Calculated properties

r²SCAN+U ΔSCF, scaled to measurement predicts that Al<sub>2</sub>SrS<sub>4</sub> (space group P2<sub>1</sub>) has an energy of Eu²⁺'s lowest 4f-5d absorption of 2.94 eV and an energy of Eu²⁺'s 5d-4f emission of 2.75 eV.